Simulation summary

IrIn₂Sn₂ (No. 41), 1 + 1 superlattice / PET-MAD-S 1.6 (machine-learned potential) / average volume per atom: 24.2 A^3/atom
CoPd₁₁Si₆ (No. 38) / r2SCAN / average volume per atom: 14.0 A^3/atom